compound	space group	system	theory	remark	result
Fe3Al	I4/mmm	-	DFT (r2SCAN)	-	Fe 3d partial density of states at the Fermi level per eV per Fe atom 0.53; Al 3p partial density of states at the Fermi level per eV per Al atom 0.25
Mg2CdO6S	P-1	-	DFT (r2SCAN)	-	principal component of the electric field gradient at the cadmium site -20.5 ×10²¹ V/m²; η of the EFG at Cd 0.97; principal component of the electric field gradient at the sulfur site -0.55 ×10²¹ V/m²; η of the EFG at S 0.59; S quadrupolar coupling magnitude 0.919 MHz; highest S NQR frequency 0.485 MHz
MgCu2SiTe4	I-42m	Va(Cu)	hybrid DFT (HSE06)	-	(0/−1) charge transition level above the VBM 0.07 eV; (0/−1) charge transition level below the CBM 1.49 eV
Sc2GeO2	I4/mmm	-	DFT (r2SCAN)	-	ΔEf -2.56 eV atom⁻¹
Ga3Pb5F19	I4cm	-	DFT (r2SCAN)	-	hull distance 0.0 meV per atom; cohesive energy (E_coh) 4.20 eV atom⁻¹; crystallographic density Dx 6.83 g cm⁻³; ΔHf (incl. SOC) -2.675 eV atom⁻¹
TmCaLiF6	P42nm	Va(F), Wyckoff position 4c at (0.2, 0.2, 0.51), growth conditions giving the defect its lowest formation energy	r²SCAN with HSE06 band edges	further charges may be stable	formation energy for EF in the middle of the band gap -2.02 eV
film of Pd3Sn on germanium(100)	-	-	r²SCAN with HSE06 band edges	this method failed its lab check	electron injection barrier 0.57 eV; hole injection barrier 0.08 eV
SnNa2K3P3	Cmce	Ni(Sn), at the chemical potential limit most favorable to the defect	r²SCAN+rVV10 with HSE06 band edges	-	formation energy (charge -3, Fermi level at VBM) 7.04 eV
Pu2TlCs3Cl9	C2/m	-	r²SCAN+rVV10	-	density of states at the Fermi level with spin-orbit coupling 0.47 per eV per atom
CaTiSb2	R-3m	-	hybrid DFT (HSE06)	doubtful: it includes the strain energy of another functional's geometry	ΔEf -0.76 eV atom⁻¹
Al2Zn3	P21/m	-	DFT (r2SCAN)	-	elastic constant C11 160 GPa; elastic constant C12 44.0 GPa; elastic constant C13 62.1 GPa; elastic constant C22 179 GPa; elastic constant C23 47.0 GPa; elastic constant C33 159 GPa
VNbCa2O6	P-1	-	r²SCAN+U	-	Nb 4d orbital occupancy per atom 2.6; centroid of the occupied Nb 4d PDOS (E_VBM = 0) -5.58 eV; V 3d orbital occupancy per atom 3.1; centroid of the occupied V 3d PDOS (E_VBM = 0) -2.47 eV; O 2p orbital occupancy per atom 5.1; centroid of the occupied O 2p PDOS (E_VBM = 0) -4.07 eV